Simulation summary

| crystal | space group | method | result |
|---|---|---|---|
| CuNiFe4O8 | C2/m | r2SCAN+U | gap slope with pressure -11.2 meV/GPa; calculated gap slope with log volume 2.16 eV; calculated least direct gap slope with log volume 2.21 eV; log moment slope with log volume 0.14; hydrostatic bulk modulus 193 GPa |
| BaGeP₂ | C2/c, monoclinic | r2SCAN+rVV10 | gap slope with pressure -22.7 meV/GPa; calculated gap slope with log volume 1.25 eV; calculated least direct gap slope with log volume 1.14 eV; hydrostatic bulk modulus 54.9 GPa |
| Zn2Si2As3P | C2 | DFT (r2SCAN) | gap slope with pressure -25.4 meV/GPa; calculated gap slope with log volume 2.05 eV; calculated least direct gap slope with log volume 2.05 eV; hydrostatic bulk modulus 81.0 GPa |
| C₁₇H₁₁ClO₂ | P2₁, monoclinic | r2SCAN+rVV10 | gap slope with pressure -71.7 meV/GPa; calculated gap slope with log volume 0.80 eV; calculated least direct gap slope with log volume 0.66 eV; hydrostatic bulk modulus 11.1 GPa |
| AgBi2SbO6 | R3 | DFT (r2SCAN) | gap slope with pressure -7.5 meV/GPa; calculated gap slope with log volume 0.47 eV; calculated least direct gap slope with log volume -0.21 eV; hydrostatic bulk modulus 62.8 GPa |
| RhOF | Pmmn, orthorhombic | r2SCAN+rVV10 | gap slope with pressure -11.1 meV/GPa; calculated gap slope with log volume 0.76 eV; calculated least direct gap slope with log volume 0.76 eV; hydrostatic bulk modulus 68.1 GPa |
| Ba₃CaPdO₆ | R-3c, rhombohedral | DFT (r2SCAN) | gap slope with pressure 8.1 meV/GPa; calculated gap slope with log volume -0.82 eV; calculated least direct gap slope with log volume -0.82 eV; hydrostatic bulk modulus 102 GPa |
| C₆H₈N₄O₂ | P2₁/c, monoclinic | r2SCAN+rVV10 | gap slope with pressure -8.9 meV/GPa; calculated gap slope with log volume 0.22 eV; calculated least direct gap slope with log volume 0.07 eV; hydrostatic bulk modulus 24.6 GPa |
| Na₂VOF₄ | C2/c, monoclinic | r2SCAN+U | gap slope with pressure 1.1 meV/GPa; calculated gap slope with log volume -0.05 eV; calculated least direct gap slope with log volume -0.05 eV; log moment slope with log volume 0.10; hydrostatic bulk modulus 44.0 GPa |
| Rb(HF)(H₂PO₄) | Pna2₁, orthorhombic | DFT (r2SCAN) | gap slope with pressure 156 meV/GPa; calculated gap slope with log volume -3.96 eV; calculated least direct gap slope with log volume -4.17 eV; hydrostatic bulk modulus 25.3 GPa |
| SrAu₂GeS₄ | I222, orthorhombic | r2SCAN+rVV10 | gap slope with pressure -179 meV/GPa; calculated gap slope with log volume 5.99 eV; calculated least direct gap slope with log volume 5.84 eV; hydrostatic bulk modulus 33.5 GPa |
| MgTiSn(PO₄)₃ | R3c, rhombohedral | r2SCAN+U | gap slope with pressure 28.9 meV/GPa; calculated gap slope with log volume -3.71 eV; calculated least direct gap slope with log volume -3.72 eV; log moment slope with log volume 0.06; hydrostatic bulk modulus 128 GPa |
| LaBiTe | Pnma | r2SCAN+rVV10 | gap slope with pressure -41.4 meV/GPa; calculated gap slope with log volume 2.28 eV; calculated least direct gap slope with log volume 2.24 eV; hydrostatic bulk modulus 55.1 GPa |
| CdZn(SCN)₄ | I-4, tetragonal | DFT (r2SCAN) | gap slope with pressure -128 meV/GPa; calculated gap slope with log volume 0.72 eV; calculated least direct gap slope with log volume 1.29 eV; hydrostatic bulk modulus 5.6 GPa |
| LaVSe₃ | Pnma, orthorhombic | DFT (r2SCAN) | gap slope with pressure 8.2 meV/GPa; calculated gap slope with log volume -0.62 eV; calculated least direct gap slope with log volume 0.09 eV; log moment slope with log volume 0.42; hydrostatic bulk modulus 75.9 GPa |
| IrSbSe | P2₁/c, monoclinic | DFT (r2SCAN) | gap slope with pressure 15.7 meV/GPa; calculated gap slope with log volume -2.13 eV; calculated least direct gap slope with log volume -2.78 eV; hydrostatic bulk modulus 136 GPa |